{"compound": "Ga2 Se1 Te3 Zn1", "space_group": "P1, No. 1", "method": "HSE06+SOC", "Seebeck coefficient α at 900 K without doping [uV/K]": -360}
{"compound": "Y2SnTe4", "space_group": "C2/m", "method": "r2SCAN+SOC", "remark": "The undoped crystal's own electrons and holes change the coefficient by 10 μV/K or more up to 10¹⁸ per cm³ at 600 K and up to 10¹⁹ at 900 K, and the second set's often at heavier doping and lower temperature too. Those values, of which some even have their sign reversed, hang on the gap, and on giving electrons and holes the same relaxation time. r2SCAN usually makes a gap too narrow. HSE06 gives these bands a gap of 0.77 eV", "Seebeck coefficient α at 300 K without doping [uV/K]": -340, "Seebeck coefficient α at 600 K without doping [uV/K]": -195, "Seebeck coefficient α at 900 K without doping [uV/K]": -142}
{"compound": "half-Heusler NbRhSn", "method": "r2SCAN+SOC", "remark": "The undoped crystal's own electrons and holes change the coefficient by 10 μV/K or more up to 10¹⁹ per cm³ at 900 K, and the second set's often at heavier doping and lower temperature too. Those values hang on the gap, and on giving electrons and holes the same relaxation time. HSE06 gives these bands a gap of 1.28 eV", "Seebeck coefficient α at 600 K without doping [uV/K]": -267, "Seebeck coefficient α at 900 K without doping [uV/K]": -200}
{"compound": "Ga2 Rh2 Sr1", "space_group": "Fddd, No. 70", "method": "HSE06+SOC", "Seebeck coefficient α at 300 K without doping [uV/K]": -89, "Seebeck coefficient α at 600 K without doping [uV/K]": -71, "Seebeck coefficient α at 900 K without doping [uV/K]": -47}
{"compound": "beta-PtO2", "method": "r2SCAN+SOC", "remark": "The undoped crystal's own electrons and holes change the coefficient by 10 μV/K or more up to 10¹⁸ per cm³ at 600 K and up to 10²⁰ at 900 K, and the second set's often at heavier doping and lower temperature too. Those values, of which some even have their sign reversed, hang on the gap, and on giving electrons and holes the same relaxation time. r2SCAN usually makes a gap too narrow. HSE06 gives these bands a gap of 2.04 eV", "Seebeck coefficient α at 600 K without doping [uV/K]": 7, "Seebeck coefficient α at 900 K without doping [uV/K]": -103}
{"compound": "As1 Cd1 Ga1 S1", "space_group": "R3m, No. 160", "method": "HSE06+SOC", "Seebeck coefficient α at 900 K without doping [uV/K]": -493}
{"compound": "ScAlSe3", "space_group": "Ama2", "method": "r2SCAN+SOC", "Seebeck coefficient α at 900 K without doping [uV/K]": 168}
{"compound": "Zn2GeSiAs4", "space_group": "I-4", "method": "HSE06+SOC", "a-axis Seebeck coefficient α_a (undoped, T = 900 K) [uV/K]": -237, "Seebeck tensor component S_cc at 900 K without doping [uV/K]": -193}
{"compound": "CaLaCuSe2S", "space_group": "Cmcm", "method": "HSE06+SOC", "Seebeck coefficient α at 900 K without doping [uV/K]": -480}
{"compound": "Al1 Ba2 Te4", "space_group": "P21/m, No. 11", "method": "r2SCAN+SOC", "remark": "The undoped crystal's own electrons and holes change the coefficient by 10 μV/K or more up to 10²⁰ per cm³ at 300 K, up to 10²¹ at 600 K and up to 10²¹ at 900 K, and the second set's often at heavier doping and lower temperature too. Those values, of which some even have their sign reversed, hang on the overlap, and on giving electrons and holes the same relaxation time. r2SCAN can close a real gap. HSE06 gives these bands no gap", "300 K undoped thermopower along the axis of third-highest σ [uV/K]": -9, "600 K undoped thermopower along the axis of third-highest σ [uV/K]": 18, "900 K undoped thermopower along the axis of third-highest σ [uV/K]": 47}
{"compound": "Sr3BN3", "space_group": "P4/mmm", "method": "r2SCAN+SOC", "remark": "The undoped crystal's own electrons and holes change the coefficient by 10 μV/K or more up to 10¹⁸ per cm³ at 900 K, and the second set's often at heavier doping and lower temperature too. Those values hang on the gap, and on giving electrons and holes the same relaxation time. r2SCAN usually makes a gap too narrow. HSE06 gives these bands a gap of 1.30 eV", "a-axis Seebeck coefficient α_a (undoped, T = 600 K) [uV/K]": -9, "a-axis Seebeck coefficient α_a (undoped, T = 900 K) [uV/K]": 10, "Seebeck tensor component S_cc at 600 K without doping [uV/K]": -820, "Seebeck tensor component S_cc at 900 K without doping [uV/K]": -588}
{"compound": "Zr3Pd4Bi2Sb2", "space_group": "I-42m", "method": "HSE06+SOC", "Seebeck coefficient α at 300 K without doping [uV/K]": -283, "Seebeck coefficient α at 600 K without doping [uV/K]": -104, "Seebeck coefficient α at 900 K without doping [uV/K]": -77}
{"compound": "half-Heusler ThNiSn", "method": "r2SCAN+SOC", "remark": "The undoped crystal's own electrons and holes change the coefficient by 10 μV/K or more up to 10¹⁹ per cm³ at 300 K, up to 10²⁰ at 600 K and up to 10²⁰ at 900 K, and the second set's often at heavier doping and lower temperature too. Those values, of which some even have their sign reversed, hang on the gap, and on giving electrons and holes the same relaxation time. HSE06 gives these bands a gap of 0.20 eV", "Seebeck coefficient α at 300 K without doping [uV/K]": -19, "Seebeck coefficient α at 600 K without doping [uV/K]": -21, "Seebeck coefficient α at 900 K without doping [uV/K]": -27}
{"compound": "YIrSi3", "space_group": "I4mm", "method": "r2SCAN+SOC", "remark": "The undoped crystal's own electrons and holes change the coefficient by 10 μV/K or more up to 10²¹ per cm³ at 300 K, up to 10²¹ at 600 K and up to 10²¹ at 900 K, and the second set's often at heavier doping and lower temperature too. Those values hang on the overlap, and on giving electrons and holes the same relaxation time. HSE06 gives these bands no gap", "a-axis Seebeck coefficient α_a (undoped, T = 300 K) [uV/K]": 1, "a-axis Seebeck coefficient α_a (undoped, T = 600 K) [uV/K]": 1, "a-axis Seebeck coefficient α_a (undoped, T = 900 K) [uV/K]": 0, "Seebeck tensor component S_cc at 300 K without doping [uV/K]": 4, "Seebeck tensor component S_cc at 600 K without doping [uV/K]": 8, "Seebeck tensor component S_cc at 900 K without doping [uV/K]": 12}
{"compound": "Y2CF2", "space_group": "P-3m1", "method": "r2SCAN+SOC", "remark": "The undoped crystal's own electrons and holes change the coefficient by 10 μV/K or more up to 10¹⁸ per cm³ at 900 K, and the second set's often at heavier doping and lower temperature too. Those values hang on the gap, and on giving electrons and holes the same relaxation time. r2SCAN usually makes a gap too narrow. HSE06 gives these bands a gap of 1.94 eV", "a-axis Seebeck coefficient α_a (undoped, T = 900 K) [uV/K]": -510, "Seebeck tensor component S_cc at 900 K without doping [uV/K]": -838}
{"compound": "Ca2 N1 Sb1 Sr1", "space_group": "P4/mmm, No. 123", "method": "r2SCAN+SOC", "remark": "The undoped crystal's own electrons and holes change the coefficient by 10 μV/K or more up to 10¹⁸ per cm³ at 600 K and up to 10¹⁹ at 900 K, and the second set's often at heavier doping and lower temperature too. Those values hang on the gap, and on giving electrons and holes the same relaxation time. r2SCAN usually makes a gap too narrow. HSE06 gives these bands a gap of 0.87 eV", "a-axis Seebeck coefficient α_a (undoped, T = 300 K) [uV/K]": -118, "a-axis Seebeck coefficient α_a (undoped, T = 600 K) [uV/K]": -76, "a-axis Seebeck coefficient α_a (undoped, T = 900 K) [uV/K]": -66, "Seebeck tensor component S_cc at 300 K without doping [uV/K]": 26, "Seebeck tensor component S_cc at 600 K without doping [uV/K]": -34, "Seebeck tensor component S_cc at 900 K without doping [uV/K]": -50}
{"compound": "YBiS3", "space_group": "P21/m", "method": "r2SCAN+SOC", "Seebeck coefficient α at 900 K without doping [uV/K]": 44}
{"compound": "rocksalt SmBi", "method": "r2SCAN+SOC", "remark": "The undoped crystal's own electrons and holes change the coefficient by 10 μV/K or more up to 10²¹ per cm³ at 300 K, up to 10²¹ at 600 K and up to 10²¹ at 900 K, and the second set's often at heavier doping and lower temperature too. Those values, of which some even have their sign reversed, hang on the overlap, and on giving electrons and holes the same relaxation time. r2SCAN can close a real gap. In the DFT code and without spin-orbit coupling, HSE06 gives these bands no gap", "Seebeck coefficient α at 300 K without doping [uV/K]": -9, "Seebeck coefficient α at 600 K without doping [uV/K]": -17, "Seebeck coefficient α at 900 K without doping [uV/K]": -22}
{"compound": "Ca1 S3 Sn2", "space_group": "I4/mmm, No. 139", "method": "r2SCAN+SOC", "remark": "The undoped crystal's own electrons and holes change the coefficient by 10 μV/K or more up to 10¹⁹ per cm³ at 600 K and up to 10¹⁹ at 900 K, and the second set's often at heavier doping and lower temperature too. Those values hang on the gap, and on giving electrons and holes the same relaxation time. r2SCAN usually makes a gap too narrow. HSE06 gives these bands a gap of 0.47 eV", "a-axis Seebeck coefficient α_a (undoped, T = 300 K) [uV/K]": 161, "a-axis Seebeck coefficient α_a (undoped, T = 600 K) [uV/K]": 92, "a-axis Seebeck coefficient α_a (undoped, T = 900 K) [uV/K]": 69, "Seebeck tensor component S_cc at 300 K without doping [uV/K]": 304, "Seebeck tensor component S_cc at 600 K without doping [uV/K]": 83}
{"compound": "As1 La1 S1", "space_group": "Pnma, No. 62", "method": "r2SCAN+SOC", "remark": "The undoped crystal's own electrons and holes change the coefficient by 10 μV/K or more up to 10¹⁸ per cm³ at 300 K, up to 10¹⁹ at 600 K and up to 10²⁰ at 900 K, and the second set's often at heavier doping and lower temperature too. Those values, of which some even have their sign reversed, hang on the gap, and on giving electrons and holes the same relaxation time. r2SCAN usually makes a gap too narrow. HSE06 gives these bands a gap of 0.10 eV", "a-axis Seebeck coefficient α_a (undoped, T = 300 K) [uV/K]": 92, "a-axis Seebeck coefficient α_a (undoped, T = 600 K) [uV/K]": 70, "Seebeck coefficient S_b of the undoped material at 300 K [uV/K]": -43, "Seebeck coefficient S_b of the undoped material at 600 K [uV/K]": -58, "Seebeck coefficient S_b of the undoped material at 900 K [uV/K]": -71}
{"compound": "Ag3 S8 Ti1 Y3", "space_group": "R-3m, No. 166", "method": "r2SCAN+SOC", "remark": "The undoped crystal's own electrons and holes change the coefficient by 10 μV/K or more up to 10¹⁹ per cm³ at 900 K, and the second set's often at heavier doping and lower temperature too. Those values hang on the gap, and on giving electrons and holes the same relaxation time. r2SCAN usually makes a gap too narrow. HSE06 gives these bands a gap of 1.70 eV", "Seebeck coefficient α at 600 K without doping [uV/K]": 558, "Seebeck coefficient α at 900 K without doping [uV/K]": 435}
{"compound": "B2 Nb1 Ni1", "space_group": "Pnma, No. 62", "method": "r2SCAN+SOC", "remark": "The undoped crystal's own electrons and holes change the coefficient by 10 μV/K or more up to 10²¹ per cm³ at 300 K, up to 10²¹ at 600 K and up to 10²¹ at 900 K, and the second set's often at heavier doping and lower temperature too. Those values, of which some even have their sign reversed, hang on the overlap, and on giving electrons and holes the same relaxation time. r2SCAN can close a real gap", "a-axis Seebeck coefficient α_a (undoped, T = 900 K) [uV/K]": -13, "Seebeck coefficient S_b of the undoped material at 300 K [uV/K]": -1}
{"compound": "Cs3AuGe4", "space_group": "Pmmn", "method": "HSE06+SOC", "Seebeck coefficient α at 900 K without doping [uV/K]": 102}
{"compound": "Al2 Ru1", "space_group": "I4/mmm, No. 139", "method": "r2SCAN+SOC", "remark": "The undoped crystal's own electrons and holes change the coefficient by 10 μV/K or more up to 10¹⁹ per cm³ at 300 K, up to 10²⁰ at 600 K and up to 10²⁰ at 900 K, and the second set's often at heavier doping and lower temperature too. Those values hang on the overlap, and on giving electrons and holes the same relaxation time. HSE06 gives these bands a gap of 0.45 eV", "Seebeck coefficient α at 300 K without doping [uV/K]": 41, "Seebeck coefficient α at 600 K without doping [uV/K]": 52, "Seebeck coefficient α at 900 K without doping [uV/K]": 63}
{"compound": "Mg1 Sb4 Se7", "space_group": "C2/m, No. 12", "method": "HSE06+SOC", "thermopower S (undoped, best-conducting direction, 300 K) [uV/K]": -355, "thermopower S (undoped, best-conducting direction, 600 K) [uV/K]": -236, "thermopower S (undoped, best-conducting direction, 900 K) [uV/K]": -184, "Seebeck coeff. (intrinsic, 2nd most conductive direction, 300 K) [uV/K]": -406, "Seebeck coeff. (intrinsic, 2nd most conductive direction, 600 K) [uV/K]": -347, "Seebeck coeff. (intrinsic, 2nd most conductive direction, 900 K) [uV/K]": -250}
{"compound": "As1 Bi1 Ca3", "space_group": "Pmmn, No. 59", "method": "HSE06+SOC", "Seebeck coefficient α at 600 K without doping [uV/K]": -200, "Seebeck coefficient α at 900 K without doping [uV/K]": -203}
{"compound": "Bi1 Mg1 O3", "space_group": "R3, No. 146", "method": "r2SCAN+SOC", "remark": "The undoped crystal's own electrons and holes change the coefficient by 10 μV/K or more up to 10¹⁸ per cm³ at 900 K, and the second set's often at heavier doping and lower temperature too. Those values hang on the gap, and on giving electrons and holes the same relaxation time. r2SCAN usually makes a gap too narrow. HSE06 gives these bands a gap of 1.97 eV", "Seebeck coefficient α at 900 K without doping [uV/K]": -267}
{"compound": "Ge2 W1", "space_group": "I4/mmm, No. 139", "method": "HSE06+SOC", "Seebeck coefficient α at 300 K without doping [uV/K]": -6, "Seebeck coefficient α at 600 K without doping [uV/K]": -13, "Seebeck coefficient α at 900 K without doping [uV/K]": -19}
{"compound": "Cu1 K1 Se3 Zr1", "space_group": "Cmcm, No. 63", "method": "HSE06+SOC", "Seebeck coefficient α at 600 K without doping [uV/K]": 133, "Seebeck coefficient α at 900 K without doping [uV/K]": 65}
{"compound": "ordered AgTe0.5S0.5", "space_group": "Cmc21, No. 36", "method": "HSE06+SOC", "a-axis Seebeck coefficient α_a (undoped, T = 300 K) [uV/K]": 19, "a-axis Seebeck coefficient α_a (undoped, T = 600 K) [uV/K]": 22, "a-axis Seebeck coefficient α_a (undoped, T = 900 K) [uV/K]": 22, "Seebeck coefficient S_b of the undoped material at 300 K [uV/K]": -36, "Seebeck coefficient S_b of the undoped material at 600 K [uV/K]": -56, "Seebeck coefficient S_b of the undoped material at 900 K [uV/K]": -65}
{"compound": "C7H4N3OTl", "space_group": "P-1, No. 2", "method": "r2SCAN+SOC", "remark": "The holes are so heavy that they may hop rather than move in bands, which the calculation assumes", "thermopower S (undoped, best-conducting direction, 900 K) [uV/K]": -250, "Seebeck coeff. (intrinsic, 2nd most conductive direction, 900 K) [uV/K]": -944, "900 K undoped thermopower along the axis of third-highest σ [uV/K]": -699}
{"compound": "Cu2MgIn2S5", "space_group": "Cm", "method": "r2SCAN+SOC", "remark": "The undoped crystal's own electrons and holes change the coefficient by 10 μV/K or more up to 10¹⁹ per cm³ at 600 K and up to 10¹⁹ at 900 K, and the second set's often at heavier doping and lower temperature too. Those values, of which some even have their sign reversed, hang on the gap, and on giving electrons and holes the same relaxation time. r2SCAN usually makes a gap too narrow", "thermopower S (undoped, best-conducting direction, 300 K) [uV/K]": -159, "thermopower S (undoped, best-conducting direction, 600 K) [uV/K]": -74, "thermopower S (undoped, best-conducting direction, 900 K) [uV/K]": -57, "Seebeck coeff. (intrinsic, 2nd most conductive direction, 300 K) [uV/K]": -615, "Seebeck coeff. (intrinsic, 2nd most conductive direction, 600 K) [uV/K]": -341, "Seebeck coeff. (intrinsic, 2nd most conductive direction, 900 K) [uV/K]": -256}